Simulation summary

DFT (r2SCAN) predicts that RhPt₁₂Zn₃ [P4/mmm, tetragonal] has a cell volume V of 237.1 Å³ and a number of atoms in the cell of 16.
rVV10 predicts that Zr₃TaSe₈ [R3̄m, rhombohedral] has a unit cell volume (hexagonal axes, Z = 3) of 926.0 Å³.
r2SCAN+rVV10 predicts that AgAlSiTe4 [I-4] has a conventional cell volume (Z = 2) of 424.7 Å³.
r2SCAN+U predicts that FeMoTeO₆ [P2₁2₁2, orthorhombic] has a unit cell volume (18 atoms) of 241.6 Å³.